- orthorhombic ZnScAlS₄ (Imma, orthorhombic), at 300 K: DFT-r2SCAN cutoff frequency for 50% of the phonon heat transport 50 cm^-1, cutoff frequency for 90% of the phonon heat transport 143 cm^-1
- triclinic (C₆H₁₀N₂)Cl₂ (P1̄, triclinic): DFT-r2SCAN r2SCAN band gap before spin-orbit correction 4.20 eV
- trigonal In₂GaN₃ (P31m, trigonal): HLE17 strong-absorption onset (α = 10 μm⁻¹) 2.296 eV, 589 nm reflectivity 19.94 %, refractive index n (λ = 589 nm) 2.557, extinction coefficient k at 589 nm 0.353, refractive index n (λ = 193 nm) 2.137
- HfC(100) deposited on NaBr(100): r2SCAN+rVV10 (remark: this method failed a lab check: work of separation) interfacial work of separation 0.359 J m⁻²
- KCrS2 (R-3m): DFT-r2SCAN saturation magnetisation μ_0M_s 0.43 T
- rhombohedral In₂CrVO₆ (R3, rhombohedral): r2SCAN+U effective density of states in the valence band at 300 K 1.3e+21 cm^-3, energy separation to the next valence band of the same spin 0.00 eV, energy distance to the opposite-spin VBM 1.95 eV
- cubic SrCa₃Pt (Pm3̄m, cubic): DFT-HSE06 computed E_gap 0.00 eV
- LaFeSiH (P4/nmm): DFT-r2SCAN computed E_gap 0.00 eV [measured: band gap 0 eV (ZrCuSiAs type, a metal, no gap)]
- cubic TaVMoIr (F4̄3m, cubic): DFT (LDA) volume 14.6 A^3/atom
- C10H15N3O8 (P1), at 2 GPa: TASK (remark: doubtful) harmonic mean of the directional hole effective masses 3.621 m_0
- tetragonal Ba₃IrO₆ (P4/mnc, tetragonal): r2SCAN and HSE06 (remark: has imaginary modes) ε∞ 4.83, refractive index 2.20, Δn 0.010, reflectance R (hν < Eg) 0.140, electronic polarizability αe 22.5 Å³ per formula unit, ωLO,max 693 cm^-1
- TlTbP2Se6 (P21): r2SCAN and r2SCAN+rVV10 (remark: signs depend on the cell's orientation) r41 Pockels coefficient 0.23 pm/V, r52 Pockels coefficient 0.13 pm/V
- tetragonal Nb₂WMo (P4/mmm, tetragonal): DFT-r2SCAN volume 16.8 A^3/atom
- ZnO–MgₓZn₁₋ₓO (x = 0.375) heterointerface on GaN(101̄0): HSE06 with spin–orbit coupling (remark: this method failed a lab check: barrier for holes) valence band offset of the first layer with respect to the second layer 0.374 eV
- triclinic Ba₂(C₃O₃N₃)(OCN) (P1̄, triclinic): DFT-r2SCAN rms displacement u_rms of Ba along [100] at T = 298 K 0.103 Å, root mean square displacement (RMSD) of Ba along the crystallographic b axis at 298 K 0.097 Å, root mean square atomic displacement (Ba, ∥ c, 298 K) 0.122 Å, rms displacement u_rms of C along [100] at T = 298 K 0.098 Å, root mean square displacement (RMSD) of C along the crystallographic b axis at 298 K 0.097 Å, root mean square atomic displacement (C, ∥ c, 298 K) 0.118 Å
- rhombohedral La₉InGe₃S₂₁ (R3, rhombohedral): DFT-r2SCAN effective mass of holes in the a–b plane 5.4 m_0, hole effective mass along c 5.2 m_0